Computed values

[r2SCAN+rVV10] Sc3RhNi2Sn3 [P-62m]: cell volume = 160.8 Å³, number of atoms in the cell = 9, volume per atom = 17.87 Å³
[r2SCAN+U] LiNiSnO4 [Imma]: unit cell volume = 307.7 Å³, number of atoms in the cell = 28
[rev-vdW-DF2] LaWN3 [Pm]: unit-cell volume = 64.70 Å³, number of formula units Z = 1, volume per atom = 12.94 Å³
[r2SCAN+SOC] Al3As2Sb [Immm]: volume of the conventional unit cell (12 atoms) = 239.8 Å³, volume per atom = 19.98 Å³